Computed values

tetragonal In3SbSe2 (space group I4/mmm) | r2SCAN+rVV10 | average Bader volume of In: 21.3 Å³ | average Bader volume of Sb: 31.6 Å³ | average Bader volume of Se: 29.4 Å³
Ag2BeSnSe4 (space group I-4) | HSE06 with spin–orbit coupling | intrinsic conductivity per unit relaxation time (σ/τ) at T = 900 K: 0.00098 ×10¹⁸ per Ω m s
hexagonal InSe2Ta (space group P-6m2) | r2SCAN | mean energy of the filled selenium 4p states measured from the Fermi level: -3.55 eV
monoclinic CdCu2S2SiTe2 (space group C2), (110)-oriented surface, terminated by half a layer of Cd, with Te beneath and, on the other side, terminated by half a layer of Cd, with S beneath | r2SCAN | mean surface excess energy per unit area: 0.42 J/m^2 | offset of the empty surface band minimum below the bulk CBM: 0.21 eV | tensile surface stress averaged over both faces and all in-plane directions: 0.1 N/m
monoclinic AsRuTe (space group P2_1/c), As vacancy (VAs) | HSE06 | charge-state transition level (+/0) referenced to the VBM: 0.21 eV | charge-state transition level (+/0) under the CBM: 1.43 eV | charge-state transition level (0/-) referenced to the VBM: 0.67 eV | charge-state transition level (0/-) under the CBM: 0.97 eV
triclinic Li2NbS3 (space group P-1) | r2SCAN | DOS effective mass md* of the conduction band: 1.6 m₀ | NC (300 K): 5.3e+19 cm^-3 | splitting between the lowest and second-lowest conduction bands: 0.31 eV | effective mass of holes: 2.2 m₀ | density of states effective mass of holes: 4.5 m₀ | VB effective density of states at room temperature: 2.4e+20 cm^-3
orthorhombic C2A (space group Ima2), Ca vacancy (VCa) | r2SCAN with HSE06 band edges (remark: further charges may be stable) | number of unpaired electrons (q = -1): 1 | number of unpaired electrons (q = -2): 0.00
CrWO4 (space group Cmmm) | r2SCAN+U | mean Bader charge on chromium atoms: 1.94 e | mean Bader charge on tungsten atoms: 2.91 e | mean Bader charge on oxygen atoms: -1.21 e